DFT results

Q: What does DD-RSH-CAM give for interstitial magnesium (Mgᵢ) in CaAl2Si2-type BaMg₂As₂ (space group P-3m1, trigonal) (remark: further charges may be stable)?
A: The E(2+/+) - E_VBM is 1.73 eV, the E_CBM - E(2+/+) is 0.10 eV, the E(+/0) - E_VBM is 1.80 eV and the donor ionization energy (+/0) is 0.03 eV.

Task: estimate the r2SCAN+rVV10 result for monoclinic MnMo₆Te₆ (space group C2/m, monoclinic).
Answer: abs(m_spin) on Mn (SOC) 4.33 Bohr magnetons and net spin magnetic moment including spin–orbit interaction 4.80 μB per formula unit

Q: What does GGA-PBEsol give for trigonal RbPtO₆Cl (space group P312, trigonal) (ε_[0001] = +0.5%, uniaxial)?
A: The minimum optical phonon frequency ω_min at the Γ point (imaginary modes negative) is 63.63 1/cm, the ε∞ (isotropic average) is 4.970, the orientationally averaged refractive index in the long-wavelength limit is 2.229 and the refractive index difference ne − no is -0.849.

Task: estimate the r2SCAN meta-GGA result for tetragonal TaNi₃Zn₂ (space group P4/mmm, tetragonal).
Answer: incompressibility 186 GPa

Q: What does HSE06 hybrid DFT give for a neutral molybdenum vacancy defect (Vac_Mo) (8-fold site) in orthorhombic TiMo (space group Pmmn, orthorhombic) (titanium-rich, 32 atoms/cell) (remark: doubtful: it includes the strain energy of another functional's geometry)?
A: The defect formation energy is 2.64 eV.

Task: estimate the r2SCAN meta-GGA result for a random alloy of TaₓNb₁₋ₓON (x = 0.5) (space group P2₁/c, monoclinic).
Answer: average volume per atom 10.7 Å^3/atom

Task: estimate the r2SCAN meta-GGA result for ScWCr (space group Imma).
Answer: EFG tensor eigenvalue Vzz for Sc -1.17 ×10²¹ V/m², (Vxx − Vyy)/Vzz at the Sc site 0.25, Sc quadrupolar coupling magnitude 6.21 MHz, highest nuclear quadrupole resonance frequency of scandium 1.32 MHz, EFG tensor eigenvalue Vzz for W 7.44 ×10²¹ V/m² and (Vxx − Vyy)/Vzz at the W site 0.40

Q: What does r2SCAN meta-GGA give for GaTaO4 (space group Pnc2) (at 600 K)?
A: The median mean free path of heat-carrying phonons is 14 nm, the median vg (heat carriers) is 2.9 km/s and the median heat-carrier lifetime is 4.1 ps.

Task: estimate the r2SCAN + spin-orbit coupling result for holes in rhombohedral Tl₆TeO₁₂ (space group R-3, rhombohedral) (remark: The undoped crystal's own electrons and holes change the coefficient by 10 μV/K or more up to 10²⁰ per cm³ at 300 K, up to 10²¹ at 600 K and up to 10²¹ at 900 K, and the second set's often at heavier doping and lower temperature too. Those values, of which some even have their sign reversed, hang on the gap, and on giving electrons and holes the same relaxation time. r2SCAN usually makes a gap too narrow. HSE06 gives these bands a gap of 0.81 eV; The holes are so heavy that they may hop rather than move in bands, which the calculation assumes).
Answer: thermoelectric power at 900 K and a carrier density of 1e+18 cm⁻³ -94 uV/K, thermoelectric power at 900 K and a carrier density of 1e+19 cm⁻³ -95 uV/K, thermoelectric power at 900 K and a carrier density of 1e+20 cm⁻³ -101 uV/K and thermoelectric power at 900 K and a carrier density of 1e+21 cm⁻³ 34 uV/K

Task: estimate the r2SCAN meta-GGA result for monoclinic Ba₃SrMn₂O₆ (space group C2, monoclinic) (using the Ba₃SrCu₂O₆ cell parameters).
Answer: average DOS within approximately ±0.4 eV of the Fermi level 0.110 states/eV per atom, degree of spin polarisation around EF -5.12 % and maximum spin magnetic moment on a single atom 3.557 Bohr magnetons

Task: estimate the r2SCAN meta-GGA result for cubic Pu₃CSb (space group Pm-3m, cubic).
Answer: abs(m_spin) on Pu (SOC) 4.41 Bohr magnetons, abs(m_spin) on C (SOC) 0.41 Bohr magnetons, abs(m_spin) on Sb (SOC) 0.16 Bohr magnetons and net spin magnetic moment including spin–orbit interaction 16.15 μB per formula unit

Task: estimate the r2SCAN meta-GGA result for cubic Ni₄PtIn (space group F-43m, cubic).
Answer: mean-field transition temperature TMF 233 K, Curie–Weiss temperature 233 K and total magnon bandwidth W_mag 446 meV

Task: estimate the CHGNet 0.3.0+D3(BJ) (machine-learned potential) result for Sr2AsI (space group R-3m) (+3% uniaxial strain along [1-100], other dimensions held).
Answer: minimum optical phonon frequency ω_min at the Γ point (imaginary modes negative) 57.11 1/cm

Q: What does r2SCAN meta-GGA give for orthorhombic Ca₇SnN₆ (space group Ibam, orthorhombic)?
A: The electron effective mass me* along the a direction is 0.29 m_0, the conduction-band effective mass along b is 0.34 m_0 and the me*[001] is 0.35 m_0.

Task: estimate the r2SCAN meta-GGA result for rhombohedral magnesium hexafluorogermanate (space group R-3, rhombohedral) (at a temperature of 300 K).
Answer: lattice heat conductivity 8.0 W/(m K), lattice contribution to thermal conductivity in the isotopically pure limit 8.0 W/(m K), κph with boundary scattering for 100 nm grains 6.0 W/(m K), thermal diffusivity of the lattice 2.9 mm²/s, isochoric heat capacity Cv 2.74 MJ/(m³ K) and Cv-weighted anharmonic phonon linewidth as % of frequency 2.1

Task: estimate the r2SCAN meta-GGA result for hexagonal HfNb₂B₆ (space group P6/mmm, hexagonal).
Answer: second-order elastic constant C11 610 GPa, second-order elastic constant C12 104 GPa, second-order elastic constant C13 172 GPa, second-order elastic constant C33 436 GPa and second-order elastic constant C44 243 GPa